Computed values

rhombohedral CdUO$_{4}$ (cadmium uranate) (R-3m, #166) by r²SCAN+U -> total spin moment per formula unit 0.00 μB
monoclinic La$_{5}$Ni$_{2}$Pd$_{2}$In (P2/m, #10) by r2SCAN -> magnetic moment 0.00 μB/formula unit
triclinic NiSe$_{6}$I$_{2}$ (P-1, #2) by r²SCAN+rVV10 -> total spin moment per formula unit 0.00 μB
Mg5Ag3 (I4/mcm) by PBEsol -> total magnetic moment 0.00 μB/formula unit
Cd3MnSe4 (I-42m) by r2SCAN -> net moment 0.00 μB/formula unit
triclinic Ca$_{2}$La$_{3}$Mn$_{3}$O$_{12}$ (P1, #1) by r²SCAN+U -> magnetic moment 10.0 μB per formula unit
tetragonal VIr$_{2}$ (I4$_{1}$/amd, #141) by r²SCAN+D3(BJ)-ATM -> total spin moment 0.40 μB/formula unit
La2NSeF (Cmme) by r2SCAN -> magnetic moment per formula unit 0.00 μB
monoclinic Li$_{7}$Ta$_{11}$N$_{16}$ (P2/c, #13) by r2SCAN -> net moment 0.00 μB/formula unit
triclinic Eu$_{6}$FeCoC$_{8}$ (P-1, #2) by PBEsol (remark: doubtful; another spin order may be lower) -> total magnetization per formula unit 40.27 μB
tetragonal SrHoCuFeO$_{5}$ (P4mm, #99) by r²SCAN+U (remark: 4f moments left out) -> net magnetic moment 0.00 μB/formula unit
trigonal VMoSe$_{3}$Te (P3m1, #156) by LDA -> total magnetization per formula unit 0.72 μB
Fe5B2Si (I4/mcm) by MS-B86bl -> total magnetization per formula unit 9.44 μB
tetragonal TaVTe$_{8}$ (P422, #89) by SCAN (remark: another spin order may be lower) -> magnetic moment per formula unit 0.97 μB
orthorhombic VFe$_{3}$ (Immm, #71) by r2SCAN -> magnetic moment per formula unit 5.54 μB
hexagonal ZrNi$_{3}$Si$_{2}$ (P6/mmm, #191) by HSE06 -> net magnetic moment 1.79 μB per formula unit